First-principles data

Task: estimate the HSE06 result for Mg2PbSnSe2Te2 (P3m1, no. 156) (superlattice, 2/2 stacking).
Answer: directionally averaged hole effective mass (harmonic mean) 0.661 m_e

Task: estimate the TASK result for Y3Ca3AsP2S3 (Cm, no. 8).
Answer: directionally averaged hole effective mass (harmonic mean) 0.517 m_e

Task: estimate the rVV10 result for C6H5NO3 (P21/m, no. 11) (at a pressure of 1 GPa).
Answer: directionally averaged hole effective mass (harmonic mean) 2.241 m_e

Task: estimate the BEEF-vdW result for theta-Al2O3 (under uniaxial strain of +2.4% in the [100] direction).
Answer: directionally averaged hole effective mass (harmonic mean) 4.462 m_e, E_strained − E_unstrained 3.178 meV per atom and uniaxial stress (tension positive) 4.612 GPa

Task: estimate the rVV10 result for Ge2TiF8 (C2/m, no. 12).
Answer: directionally averaged hole effective mass (harmonic mean) 1.193 m_e

Task: estimate the PBEsol result for Zn7SeS5Te (Cm).
Answer: directionally averaged hole effective mass (harmonic mean) 0.352 m_e, Hill shear modulus 31.91 GPa, Young's modulus (Voigt–Reuss–Hill average) 83.26 GPa, maximum zone-centre phonon frequency ω_max of the modelled cell 329.4 1/cm, enthalpy of mixing ΔH_mix from the Imm2 end members Zn7Se6Te and Zn7S6Te 1.925 meV per atom and Poisson's ratio (Voigt–Reuss–Hill average) 0.305

Task: estimate the AM05 result for Mn2Ag2NiO6 (R3, no. 146).
Answer: directionally averaged hole effective mass (harmonic mean) 5.615 m_e and largest local spin magnetic moment μ_spin 2.602 μB

Q: What does PBEsol+U give for ReCs3O4 (I-42m, no. 121)?
A: The directionally averaged hole effective mass (harmonic mean) is 3.232 m_e.